compound & space group & method & result \\
\hline
Hf₂Ti₂Cu₃ & P6/mmm, #191 & r²SCAN & cell volume (7 atoms) 109.4 Å³ \\
ZnIn₂TiO₆ & Pmmn, #59 & r²SCAN & cell volume (20 atoms) 238.2 Å³ \\